Computed values

At the r²SCAN+SOC level, a neutral Ti vacancy (site 3 of 4) in ZrTi4NbN6 in P3m1 (48-atom cell, from the pure elements) (remark: doubtful: the cells may differ in a second way, such as a distortion that only some of them made, so their differences needn't come from the stated change) shows a ΔEf of 3.30 eV.
According to PBEsol, Mg2TaN3 in C2/c, #15 (+1.5% axial strain in the [010] direction) has a volume of 12.3 A^3/atom.
According to r2SCAN, TcCoGa in I4mm, #107 has a compression modulus of 222 GPa.
At the r²SCAN+rVV10 level, C22H15NOS in P-1, #2 shows an effective mass of electrons at an angle of 10° to [1−10] of 6.2 m₀, an effective mass of electrons at an angle of 10° to [110] of 9.8 m₀ and an electron mass 9° off the ab-plane normal of 21 m₀.
According to r2SCAN, In2Sn3S7 in P2_1/m, #11 has a stiffness matrix element C46 of -6.4 GPa.
At the r²SCAN shifted to the HSE06 gap level, Tm2(CO3)3 in I2_13, #199 shows an optical absorption edge at 10 μm⁻¹ (direct transitions only) of 8.14 eV, an α at 589 nm (direct transitions only) of 0.00 per μm and an ideal PCE at 0.5 μm absorber thickness (direct transitions only) of 0.0 %.
At the r2SCAN level, Ti4Mo2C3As3 in C2/c shows an enthalpy of formation of -0.80 eV/atom.
According to r2SCAN, Cs3K2GeO3(NH)(NH2) in Pc, #7 has a volume of 21.7 A^3/atom.
According to r²SCAN+rVV10, In4Se in I4/m, #87 has an indium electric field gradient (Vzz) of -3.97 ×10²¹ V/m², an In quadrupolar asymmetry parameter ηQ of 0.49, an absolute value of eQV_zz/h at the indium nucleus of 74.2 MHz, a maximum indium nuclear quadrupole resonance (NQR) frequency of 12.1 MHz, a selenium electric field gradient (Vzz) of -0.56 ×10²¹ V/m² and a Se quadrupolar asymmetry parameter ηQ of 0.00.
According to r2SCAN, Ac2H4Te in R-3m, #166 has a dNN(Ac–H) of 2.49 angstrom and a dNN(H–Te) of 3.38 angstrom.
At the TM level, RhCo3Ag3Cu in P-4m2, #115 (ε_biax = -2.25% in the (110) plane) shows a net magnetic moment μ of 0.77 μB/atom.
According to HSE06, the Ir_Hf defect in non-crystalline HfSiO4 (site-averaged) (remark: this method failed its lab check; a learned potential made the glass) has a (+/0) defect level above the top of the valence band of 1.58 eV, a (+/0) defect level below the bottom of the conduction band of 4.36 eV, a (0/-) defect level above the top of the valence band of 2.48 eV, a (0/-) defect level below the bottom of the conduction band of 3.46 eV, a (-/2-) defect level above the top of the valence band of 4.07 eV and a (-/2-) defect level below the bottom of the conduction band of 1.87 eV.
According to r2SCAN, Cs2AgMgF6 in P4/mmm, #123 has a me* (DOS) of 4.8 m₀, an electron effective density of states (Nc) at 300 K of 2.6e+20 cm^-3, a hole effective mass mh* of 2.7 m₀, a mdh* of 3.7 m₀, an effective density of states for holes at T = 300 K of 1.8e+20 cm^-3 and a valence-band separation Ev1 − Ev2 within the VBM spin channel of 0.64 eV.
At the r²SCAN+rVV10 shifted to the HSE06 gap level, C9H10NO12Pr in P-1, #2 (remark: 4f levels left out) shows an optical absorption edge at 1 μm⁻¹ (direct transitions only) of 4.65 eV, a calculated absorption onset relative to the band gap of 0.17 eV, an optical absorption edge at 10 μm⁻¹ (direct transitions only) of 4.74 eV, an α at 589 nm (direct transitions only) of 0.00 per μm and an ideal PCE at 0.5 μm absorber thickness (direct transitions only) of 0.0 %.
According to r2SCAN, Be2Si2As3P in C2, #5 has an ε_inf of 9.41, an ionic dielectric constant ε_ion of 1.03, a refractive index (RI) of 3.07, an optical birefringence of 0.038, a sub-bandgap reflectance of 0.258 and an αel of 25.8 Å³ per formula unit.
At the PBEsol level, a (001)-oriented film of Ba3Ag2Sn2 (≈8-Å-thick layer with the outermost Sn substituted by In, indices in the ordered crystal's lattice basis) shows an average nearest-neighbor distance of 3.012 angstrom, a z_max − z_min of the atomic positions of 5.625 angstrom and a nearest-neighbor distance between a substituted site and the rest of the film of 2.732 angstrom.
According to HISS, a (100)-oriented AgZnVO4 surface in I-4, #82 (d_slab = 7.6 Å) has a calculated E_gap of 4.58 eV.
According to HSE06, Ti4O5 in I4/m, #87 (+3% strain along [001], no Poisson relaxation) has a calculated E_gap of 0.00 eV.
According to r²SCAN+rVV10 shifted to the HSE06 gap, C11H12FIN4O3 in P1 has an optical absorption edge at 1 μm⁻¹ (direct transitions only) of 4.02 eV, a calculated absorption onset relative to the band gap of 0.16 eV, an optical absorption edge at 10 μm⁻¹ (direct transitions only) of 4.06 eV, an α at 589 nm (direct transitions only) of 0.00 per μm and an ideal PCE at 0.5 μm absorber thickness (direct transitions only) of 0.0 %.
At the r2SCAN level, GaAlO3 in R32, #155 shows a coefficient of thermal expansion (CTE) in the a direction at 300 K of 5.9 10⁻⁶/K, a coefficient of linear thermal expansion (CLTE) parallel to b at 300 K of 5.9 10⁻⁶/K and a linear thermal expansion coefficient along the c axis at 300 K of 7.3 10⁻⁶/K.
According to r²SCAN+rVV10, Ba6PtAs2 in C2/m, #12 has an As quadrupolar asymmetry parameter ηQ of 0.06.
According to r2SCAN, La2Rh4GeP3 in P-4m2 has an absolute value of eQV_zz/h at the germanium nucleus of 50.9 MHz and a maximum germanium nuclear quadrupole resonance (NQR) frequency of 8.48 MHz.
At the r2SCAN level, Ca2MgPd5Ga2 in P4/mbm, #127 shows a volume of 17.9 A^3/atom.
According to r²SCAN+rVV10, C10H14MnN4O8 in P-1, #2 has a number of electrons in occupied 3d states per Mn atom of 5.2, an occupied Mn 3d band center relative to the valence band maximum of -1.94 eV, a number of electrons in occupied 2p states per C atom of 2.3, an occupied C 2p band center relative to the valence band maximum of -6.78 eV, a number of electrons in occupied 2p states per O atom of 4.9 and an occupied O 2p band center relative to the valence band maximum of -5.29 eV.
According to r2SCAN, LaNi4Si4 in I4/m, #87 has an interband contribution to ε2 at 0.5 eV of 32, an interband contribution to ε2 at 0.75 eV of 26, an interband contribution to ε2 at 1 eV of 17, an interband contribution to ε2 at 1.25 eV of 17, an interband contribution to ε2 at 1.5 eV of 17 and an interband contribution to ε2 at 2 eV of 25.
According to PBEsol, Tl2Li3I5 in C2/m, #12 has a compression modulus of 17 GPa.
According to r2SCAN, KNpO2(NO3)3 in C2/c, #15 (remark: without LO-TO splitting) has a highest phonon wavenumber at q = 0 (without LO–TO splitting) of 1571 cm⁻¹.
According to HSE06, LuVF6 in C2/m, #12 has a largest absolute integrated magnetization in any V atomic sphere of 1.55 μB.
Measurements on YCuO2 (R-3m) find a = 3.533, c = 17.136 Å (delafossite). At the r2SCAN level, delafossite YCuO2 in R-3m, #166 shows a cell length a of 3.531 angstrom, a unit cell dimension c of 17.06 angstrom, a crystallographic density Dx of 4.990 g/cc, an average nearest-neighbor distance of 1.933 angstrom and a mean separation ⟨d⟩ between yttrium and its 6 closest neighbors of 2.282 angstrom.
At the r2SCAN level, YPd4Zn2Al in R-3m, #166 shows a reflectance at 450 nm of 40 %, a reflectance at 550 nm of 57 %, a reflectance at 633 nm of 68 % and a reflectance at 650 nm of 69 %.
According to HSE06, La3YBi4 in Cmmm, #65 ([100]–[001] shear strain: +6.75%) has a D(E) averaged from about 0.2 eV below to about 0.2 eV above EF of 0.085 states/eV per atom, a strain energy Es of 28.40 meV atom⁻¹ and a shear component of the stress tensor of 3.870 GPa.
According to r2SCAN, Zr2Al5Si in Pbam, #55 has an unscreened plasma energy of the conduction electrons of 5.46 eV, a smallest principal Drude plasma energy ħω_p of 5.35 eV, a lowest plasmon energy of 16.68 eV, a −ε1/ε2 at 633 nm of 0.61, a total solar absorptance of an opaque surface of 31 % and a daylight transmittance of a 10 nm film of 31 %.